When Bi$_{16}$FeO$_{56}$Sn$_{15}$ (P-1) is calculated with r2SCAN, the volume of the unit cell is 1206 Å³ and the number of formula units Z is 1.

When ReScV (Imma) is calculated with PBE, the volume of the unit cell is 202.7 Å³ and the number of formula units Z is 4.

We ran r2SCAN+U on InO$_{5}$RuTi$_{2}$ (Pmma) and found that its volume of the unit cell is 961.2 Å³, its number of formula units Z is 8 and its volume per atom is 13.35 Å³.

When Al$_{3}$As$_{3}$InP (Pmm2) is calculated with PBE, the volume of the unit cell (8 atoms) is 193.4 Å³.

When red bronze KMo$_{3}$O$_{9}$ is calculated with r2SCAN, the volume of the unit cell (52 atoms) is 717.1 Å³.

When V3O2 (P4/nmm) is calculated with r2SCAN, the volume of the unit cell (Z = 2) is 104.1 Å³.

When Cd2Sn2GeTe3Se2 (R3m) is calculated with r2SCAN, the volume of the unit cell (hexagonal axes) is 918.0 Å³ and the number of formula units Z is 3.

We ran PBE+D3 on IIn (Cmcm) and found that its volume of the unit cell (Z = 4) is 286.8 Å³ and its volume per atom is 35.85 Å³.

We ran PBEsol on ZnPb2HgS4 (P-42m) and found that its volume of the unit cell is 222.0 Å³ and its number of atoms in the cell is 8.

When α-quartz-type FeO$_{4}$P (P3$_{1}$21) is calculated with r2SCAN, the volume of the unit cell (18 atoms) is 249.3 Å³ and the volume per atom is 13.85 Å³.

When InNaO (P4/mmm) is calculated with PBE, the volume of the unit cell is 52.68 Å³, the number of formula units Z is 1 and the volume per atom is 17.56 Å³.

We ran r2SCAN+U on CrVF4 (P21/c) and found that its volume of the unit cell is 140.5 Å³, its number of atoms in the cell is 12 and its volume per atom is 11.71 Å³.